Computed values

We ran r2SCAN+rVV10 on TiBa$_3$Sb$_3$ [Cmce, orthorhombic] and found that its ΔH$_f$ is -1.10 eV atom⁻¹. When ScRbO$_2$ [R$\bar{3}$m, rhombohedral] is calculated with r2SCAN, the V$_{zz}$ at the Rb nucleus is -16.9 ×10²¹ V/m², the quadrupole asymmetry parameter for rubidium is 0.00, the modulus of the rubidium nuclear quadrupole coupling e²Qq/h is 54.7 MHz, the max. NQR freq. (Rb) is 27.4 MHz, the V$_{zz}$ at the Sc nucleus is 3.43 ×10²¹ V/m² and the quadrupole asymmetry parameter for scandium is 0.00. We ran HSE06 on Hg$_2$Cd$_3$Se$_2$Te$_3$ [Cm, monoclinic] and found that its a is 15.03 Å, its lattice parameter b is 4.536 Å, its cell length c is 11.09 Å, its ρ$_{calc}$ is 6.469 g/cm^3, its mean nearest-neighbour distance is 2.738 Å and its lattice parameter β (conventional cell) is 119.7 degrees. We ran r2SCAN+rVV10 on CdTe (110)/LaInO$_3$ (100) and found that its interfacial work of separation is 0.554 J/m2, its minimum interfacial distance is 2.17 Å and its interface dipole is 0.596 eV. Experimentally, SbO2 (Pna21) has a static permittivity of 10.1 (at about 2 MHz). When SbO2 [Pna21] is calculated with r2SCAN, the static dielectric constant is 18.3. We ran r2SCAN+U on α-Cr$_2$CaO$_4$ and found that its electron effective mass is 3.40 mₑ. We ran r2SCAN+U and HSE06 on FeGeSbO$_6$ [P4$_2$nm, tetragonal] and found that its 11 component of the elastic stiffness tensor in Voigt notation is 289 GPa, its 12 component of the elastic stiffness tensor in Voigt notation is 181 GPa, its 13 component of the elastic stiffness tensor in Voigt notation is 156 GPa, its 33 component of the elastic stiffness tensor in Voigt notation is 484 GPa, its 44 component of the elastic stiffness tensor in Voigt notation is 121 GPa and its 66 component of the elastic stiffness tensor in Voigt notation is 220 GPa. We ran PBEsol on GaPtTa [P6$_3$/mmc, hexagonal] and found that its lowest Γ-point phonon frequency excluding acoustic modes (imaginary reported as negative) is 20.86 cm-1. When Al2SeO6 [Pnnm] is calculated with r2SCAN, the rms vibrational amplitude of aluminum along a single axis at T = 0 K is 0.042 Å, the rms vibrational amplitude of selenium along a single axis at T = 0 K is 0.030 Å and the rms vibrational amplitude of oxygen along a single axis at T = 0 K is 0.048 Å. We ran HSE06 on La on Hf's site next to a vacancy of O in HfO2 [Pca21] and found that its (3−/−) transition level above the valence band is 5.39 eV and its (3−/−) transition level below the conduction band is 0.70 eV. When InLaSe$_3$ [Cmcm, orthorhombic] is calculated with r2SCAN+rVV10, the net spin moment is 0.00 μB per atom. We ran r2SCAN+rVV10 on ScPSe$_3$S [P$\bar{1}$, triclinic] and found that its V$_{zz}$ at the Sc nucleus is -1.82 ×10²¹ V/m², its quadrupole asymmetry parameter for scandium is 0.78, its modulus of the scandium nuclear quadrupole coupling e²Qq/h is 9.68 MHz, its max. NQR freq. (Sc) is 1.94 MHz, its V$_{zz}$ at the P nucleus is -1.24 ×10²¹ V/m² and its quadrupole asymmetry parameter for phosphorus is 0.32. We ran r2SCAN on spinel Cu$_2$GeO$_4$ (absolute temperature 300 K) and found that its κ$_{ph}$ ∥ a is 27 W m⁻¹ K⁻¹, its κ$_L$ along b is 27 W m⁻¹ K⁻¹ and its c-axis phonon thermal conductivity k$_{ph}$ is 6.0 W m⁻¹ K⁻¹. We ran r2SCAN on TiRh2P12 [C2/c] and found that its Ti 3d orbital occupancy per atom is 3.0, its occupied Ti 3d band center relative to the Fermi level is -2.31 eV, its Rh 4d orbital occupancy per atom is 8.1, its occupied Rh 4d band center relative to the Fermi level is -4.27 eV, its P 3p orbital occupancy per atom is 3.4 and its occupied P 3p band center relative to the Fermi level is -5.28 eV. We ran r2SCAN+rVV10 on ZrC (100)/Nb$_3$Sn (100) and found that its interfacial work of separation is 2.72 J/m2, its minimum interfacial distance is 2.06 Å and its work function of ZrC minus that of Nb$_3$Sn is 0.320 eV. When GaBN$_2$ [P$\bar{4}$m2, tetragonal] is calculated with PBEsol, the cell volume per atom is 8.4 Å3/atom. When NaCo2F5 [Cmcm] is calculated with r2SCAN+U, the hull distance is 48 meV atom⁻¹ and the ρ$_{calc}$ is 3.82 g/cm^3. We ran HSE06 on an indium-for-tin substitution in SnHfSi$_2$O$_7$ [C2, monoclinic] and found that its (−/+) transition level above the valence band is 2.28 eV and its (−/+) transition level below the conduction band is 1.88 eV. When CaRbCsBr$_4$ [I4mm, tetragonal] (with the lattice vectors of CsRbCaCl$_4$) is calculated with r2SCAN, the static dielectric constant is 7.0. We ran r2SCAN on Ca$_4$NaF$_{10}$ [C2/m, monoclinic] and found that its average QTAIM charge of Na is 0.90 e, its average QTAIM charge of Ca is 1.70 e and its average QTAIM charge of F is -0.77 e. We ran r2SCAN on IrRh$_3$ [Cmmm, orthorhombic] and found that its Rh 4d partial density of states at the Fermi level per eV per Rh atom is 1.14 and its Ir 5d partial density of states at the Fermi level per eV per Ir atom is 1.04. We ran r2SCAN with HSE06 band edges on antisite bismuth on the indium sublattice in In$_5$Bi$_3$S$_{12}$ [C2/m, monoclinic] (Wyckoff position 2c at (0, 0, 0.5), growth conditions giving the defect its lowest formation energy) (remark: further charges may be stable) and found that its E$_{form}$ at the VBM (q = 0) is 0.25 eV. We ran r2SCAN on Ca$_5$Sr$_3$ [R$\bar{3}$m, rhombohedral] and found that its ρ$_{calc}$ is 2.00 g/cm^3. We ran r2SCAN shifted to the HSE06 gap on BaLi$_4$N$_2$ [I4$_1$/amd, tetragonal] and found that its calculated absorption edge offset above E$_g$ is 0.44 eV, its absorption threshold for vertical transitions at α = 10 μm⁻¹ is 2.62 eV, its α$_{direct}$ at λ = 589 nm is 2.3 per μm and its ideal solar cell efficiency η (thickness L = 0.5 μm, direct absorption) is 16.5 %. When an aluminum-for-magnesium substitution in MgMoO$_4$·H$_2$O [P$\bar{1}$, triclinic] is calculated with r2SCAN with HSE06 band edges (remark: further charges may be stable), the number of singly occupied orbitals in the +1 charge state is 0.00 and the number of singly occupied orbitals in the 0 charge state is 1. When InCd$_2$TlCl$_6$ [C2/c, monoclinic] is calculated with r2SCAN+rVV10, the calculated smallest direct band-gap energy E$_g$,dir is 2.77 eV and the calculated band gap in the presence of spin-orbit coupling is 2.69 eV. When GaTi$_2$Zr [P2/m, monoclinic] is calculated with r2SCAN, the unscreened intraband plasma energy is 2.39 eV, the lowest bare plasma energy over all polarisations is 1.66 eV, the lowest plasmon energy is 16.80 eV, the solar absorptance of an opaque sample is 43 %, the daylight transmittance of a 10 nm film is 20 % and the spectral width of the indefinite-permittivity range is 0.00 eV. We ran r2SCAN+rVV10 on CuHg2GaTe4 [I-4] and found that its modulus of hydrostatic compression is 49.7 GPa. We ran r2SCAN on ScZr4N4 [I4/m] and found that its rigidity modulus is 128 GPa, its Young's modulus is 318 GPa, its Poisson ratio is 0.24, its ρ$_{calc}$ is 6.41 g/cm^3, its modulus of hydrostatic compression is 204 GPa and its A^U is 0.06. Measurements on Ca3Ge(SO4)2(OH)6(H2O)3 (schaurteite, P-62c) find a density of 2.64 g/cm³ (calculated from X-ray cell). When Ca$_3$Ge(SO$_4$)$_2$(OH)$_6$·3H$_2$O [P6$_3$/mmc, hexagonal] is calculated with r2SCAN, the hull distance is 0.0 meV atom⁻¹, the E$_{coh}$ per atom is 4.38 eV atom⁻¹ and the ρ$_{calc}$ is 2.66 g/cm^3. When In$_3$Pt$_2$Ba$_4$ [C2/m, monoclinic] is calculated with r2SCAN, the position of the reflectivity dip is 410 nm and the dip reflectance is 38 %. When PdPtTi$_4$ [P4/mmm, tetragonal] is calculated with HSE06, the lowest Γ-point phonon frequency excluding acoustic modes (imaginary reported as negative) is 92.97 cm-1.